r2SCAN+rVV10 run on SbSe2 in Cm finished: electron effective mass for density of states calculations = 0.21 m0, effective DOS Nc (T = 300 K) = 2.3e+18 per cm³, energy difference between the first and second conduction bands = 0.66 eV, effective mass of holes = 0.45 m0, DOS effective mass m*_DOS (holes) = 0.54 m0, effective density of states in the valence band at 300 K = 9.9e+18 per cm³
DFT (r2SCAN) run on Hf3Zr3GaBi2 in P-62m, +1.5% (11-20) biaxial strain finished: DOS near EF (about ±0.2 eV) = 0.335 states/eV per atom, E_strain = 5.681 meV/atom, mean in-plane stress σ∥ (positive = tensile) = 2.717 GPa
r2SCAN+U run on Rb2PuF7 in C2/c finished: opposite-spin valence band edge below the VBM = 0.37 eV, opposite-spin conduction band edge above the CBM = 0.97 eV
DFT (r2SCAN) run on La3Pt4 in R-3 finished: density of states at the Fermi energy = 0.46 per eV per atom
GW (G0W0 from HSE06) run on sodium tetrachlorozincate in Cmmm finished: calculated bandgap energy = 7.37 eV
r2SCAN with HSE06 band edges run on SrAl4O7 in C2/c, interstitial Sr, in the growth that favours it most (remark: further charges may be stable) finished: E_form at the VBM (q = +2) = -5.60 eV
r2SCAN+rVV10 run on LuBi(BO3)2 in R-3 finished: magnetic moment per atom = 0.00 μB per atom
r2SCAN with HSE06 band edges run on BaCu2O2 in I41/amd, substitutional Mg on the Cu site finished: unpaired-electron count n_unp at a net charge of +1 = 0.00, unpaired-electron count n_unp at a net charge of 0 = 1
hybrid DFT (HSE06) run on Cd2BeO3 in Cmc21, substitutional N on the O site, Wyckoff 8b, (x, y, z) = (0.14, 0.19, 0.55) finished: E(0/+) - E_VBM = 0.78 eV, E_CBM - E(0/+) = 1.37 eV, E(−/0) - E_VBM = 1.57 eV, E_CBM - E(−/0) = 0.58 eV
hybrid DFT (HSE06) run on bismuth thiophosphate in Ibca, (112)-oriented surface, outermost layer 2 S, subsurface a half-occupied layer of S and 2 S, from the bulk band edges finished: surface ionization potential = 6.88 eV
r2SCAN with spin–orbit coupling run on V2CoRh in P4/mmm finished: orbital magnetic moment of cobalt with spins along c = 0.050 μ_B, orbital magnetic moment of rhodium with spins along c = 0.005 μ_B, orbital magnetic moment of cobalt with spins along the a axis = 0.043 μ_B
r2SCAN+rVV10 run on Na2TbPuTe4 in P2/m (remark: 4f levels left out) finished: calculated bandgap energy = 0.72 eV
DFT (r2SCAN) run on Hf2Au3 in P4/nmm, using the Ti2Au3 cell parameters finished: avg. NN distance rNN = 2.779 Å, mean distance d_avg of the 10 nearest atoms from the Hf site = 2.858 Å
r2SCAN+rVV10 shifted to the HSE06 gap run on C10H11BrN3O3Re in P-1 finished: index of refraction at 19° to the a-axis for a wavelength of 589 nm = 1.85, refractive index n at 57° from [010] (λ = 589 nm) = 1.90, n at 589 nm along the indicatrix axis 32° from the crystallographic c axis = 1.99
r2SCAN shifted to the HSE06 gap run on Sr2BiV3O11 in P-1 finished: static refractive index n(0) = 2.07, high-frequency dielectric constant = 4.27, real refractive index (589 nm) = 2.13, optical birefringence (λ → ∞) = 0.080, birefringence value (Δn) at λ = 589 nm = 0.090, Vd = 23
DFT (r2SCAN) run on TbPd2Ga in Pnma (remark: metallic, and in good metals electrons carry most of the heat) finished: bulk/shear modulus ratio = 3.34, longitudinal wave speed cL = 4.07 km s⁻¹, transverse elastic wave velocity vt = 1.88 km s⁻¹, vm = 2.12 km s⁻¹, θD = 240 K, amorphous limit of the lattice thermal conductivity = 0.63 W m-1 K-1